Calculated properties

r²SCAN gives Ca2MgRh4Ge3 [P-4m2] a reflectance at 450 nm of 54 %, a reflectance at 550 nm of 57 %, a reflectance at 633 nm of 58 % and a reflectance at 650 nm of 59 %. r²SCAN predicts that hexagonal IrRh₂Y₃Zn₃ [P6̄2m] has a reflectance at 450 nm of 56 %, a reflectance at 550 nm of 56 %, a reflectance at 633 nm of 56 % and a reflectance at 650 nm of 57 %. r²SCAN predicts that monoclinic CuLaZn [C2/m] has a reflectance at 450 nm of 54 %, a reflectance at 550 nm of 61 %, a reflectance at 633 nm of 63 % and a reflectance at 650 nm of 63 %. r²SCAN predicts that LaAlSn [P-6m2] has a reflectance at 450 nm of 44 %, a reflectance at 550 nm of 44 %, a reflectance at 633 nm of 51 % and a reflectance at 650 nm of 53 %. r²SCAN gives tetragonal In₁₉Mg [P4/mmm] a reflectance at 450 nm of 91 %, a reflectance at 550 nm of 90 %, a reflectance at 633 nm of 90 % and a reflectance at 650 nm of 90 %. r²SCAN predicts that orthorhombic GaPtSc [Pnma] has a reflectance at 450 nm of 45 %, a reflectance at 550 nm of 43 %, a reflectance at 633 nm of 45 % and a reflectance at 650 nm of 46 %. r²SCAN gives Fe2Sc3B2N3 [I4/mmm] a reflectance at 450 nm of 42 %, a reflectance at 550 nm of 43 %, a reflectance at 633 nm of 38 % and a reflectance at 650 nm of 37 %. r²SCAN+rVV10 predicts that monoclinic AuNb₂S₆ [C2/m] has a reflectance at 450 nm of 36 %, a reflectance at 550 nm of 34 %, a reflectance at 633 nm of 32 % and a reflectance at 650 nm of 32 %. r²SCAN gives Ru4Rh2Pt3 [C2/m] a reflectance at 450 nm of 77 %, a reflectance at 550 nm of 79 %, a reflectance at 633 nm of 79 % and a reflectance at 650 nm of 80 %. r²SCAN predicts that tetragonal AuMg₅Zn₂ [I4/mcm] has a reflectance at 450 nm of 81 %, a reflectance at 550 nm of 85 %, a reflectance at 633 nm of 87 % and a reflectance at 650 nm of 87 %. r²SCAN predicts that hexagonal Hf₂Si [P6₃/mmc] has a reflectance at 450 nm of 52 %, a reflectance at 550 nm of 53 %, a reflectance at 633 nm of 53 % and a reflectance at 650 nm of 54 %. r²SCAN predicts that tetragonal SnTeZr [P4/nmm] has a reflectance at 450 nm of 48 %, a reflectance at 550 nm of 48 %, a reflectance at 633 nm of 48 % and a reflectance at 650 nm of 48 %. r²SCAN predicts that orthorhombic AgLaRh [Cmcm] has a reflectance at 450 nm of 48 %, a reflectance at 550 nm of 48 %, a reflectance at 633 nm of 54 % and a reflectance at 650 nm of 55 %. r²SCAN gives monoclinic AgGa₂La₂ [C2/m] a reflectance at 450 nm of 52 %, a reflectance at 550 nm of 54 %, a reflectance at 633 nm of 54 % and a reflectance at 650 nm of 54 %. r²SCAN gives hexagonal In₃Tm₅ [P6₃/mcm] a reflectance at 450 nm of 44 %, a reflectance at 550 nm of 59 %, a reflectance at 633 nm of 55 % and a reflectance at 650 nm of 55 %. r²SCAN predicts that orthorhombic GeRh₃Sc₄ [Pmmm] has a reflectance at 450 nm of 34 %, a reflectance at 550 nm of 41 %, a reflectance at 633 nm of 53 % and a reflectance at 650 nm of 56 %. r²SCAN predicts that rhombohedral CuIrNi₂Sc₄ [R3̄m] has a reflectance at 450 nm of 37 %, a reflectance at 550 nm of 37 %, a reflectance at 633 nm of 48 % and a reflectance at 650 nm of 50 %. r²SCAN gives monoclinic CuSi₂Sr [P2₁/m] a reflectance at 450 nm of 46 %, a reflectance at 550 nm of 44 %, a reflectance at 633 nm of 45 % and a reflectance at 650 nm of 45 %. r²SCAN+rVV10 predicts that orthorhombic CaGaSb [Cmcm] has a reflectance at 450 nm of 52 %, a reflectance at 550 nm of 46 %, a reflectance at 633 nm of 41 % and a reflectance at 650 nm of 40 %. r²SCAN predicts that tetragonal C₂CrFeLa [I4̄m2] has a reflectance at 450 nm of 43 %, a reflectance at 550 nm of 45 %, a reflectance at 633 nm of 53 % and a reflectance at 650 nm of 53 %. r²SCAN gives ScRuP [P-62m] a reflectance at 450 nm of 47 %, a reflectance at 550 nm of 47 %, a reflectance at 633 nm of 46 % and a reflectance at 650 nm of 45 %. r²SCAN gives cubic Cu₆Sc₁₂Sn [Im3̄] a reflectance at 450 nm of 47 %, a reflectance at 550 nm of 58 %, a reflectance at 633 nm of 59 % and a reflectance at 650 nm of 59 %. r²SCAN predicts that monoclinic HfN₅Sc₅ [C2/m] has a reflectance at 450 nm of 15 %, a reflectance at 550 nm of 32 %, a reflectance at 633 nm of 40 % and a reflectance at 650 nm of 41 %. r²SCAN gives LaNi2 [P6/mmm] a reflectance at 450 nm of 59 %, a reflectance at 550 nm of 59 %, a reflectance at 633 nm of 57 % and a reflectance at 650 nm of 57 %. r²SCAN gives tetragonal AgBa₄In₂ [I4/mmm] a reflectance at 450 nm of 40 %, a reflectance at 550 nm of 45 %, a reflectance at 633 nm of 51 % and a reflectance at 650 nm of 51 %. r²SCAN gives cubic Cu₄MnSc [F4̄3m] a reflectance at 450 nm of 51 %, a reflectance at 550 nm of 53 %, a reflectance at 633 nm of 58 % and a reflectance at 650 nm of 58 %. r²SCAN predicts that Zr6PdN [P-1] has a reflectance at 450 nm of 53 %, a reflectance at 550 nm of 55 %, a reflectance at 633 nm of 55 % and a reflectance at 650 nm of 55 %. r²SCAN predicts that Zr2In [C2/m] has a reflectance at 450 nm of 56 %, a reflectance at 550 nm of 54 %, a reflectance at 633 nm of 53 % and a reflectance at 650 nm of 53 %. r²SCAN gives tetragonal Ag₅MgSb [P4/mmm] a reflectance at 450 nm of 67 %, a reflectance at 550 nm of 74 %, a reflectance at 633 nm of 79 % and a reflectance at 650 nm of 79 %. r²SCAN gives orthorhombic GeO₄Rh [Cmmm] a reflectance at 450 nm of 21 %, a reflectance at 550 nm of 18 %, a reflectance at 633 nm of 19 % and a reflectance at 650 nm of 19 %. r²SCAN gives orthorhombic Au₃Nb₁₂Ta [Pmmm] a reflectance at 450 nm of 62 %, a reflectance at 550 nm of 64 %, a reflectance at 633 nm of 66 % and a reflectance at 650 nm of 66 %. r²SCAN gives orthorhombic BiPd₅Sc₆ [Immm] a reflectance at 450 nm of 30 %, a reflectance at 550 nm of 33 %, a reflectance at 633 nm of 43 % and a reflectance at 650 nm of 46 %.